First-principles data

MACE-MPA-0 (machine-learned potential) run on cubic TaMo₂ in Fd3̄m finished: shear modulus (Hill average) = 61.59 GPa, Young's modulus (Hill average) = 169.3 GPa, elastic constant C11 = 280.8 GPa, elastic constant C12 = 197.2 GPa, elastic constant C44 = 79.85 GPa, Poisson's ratio (Hill average) = 0.375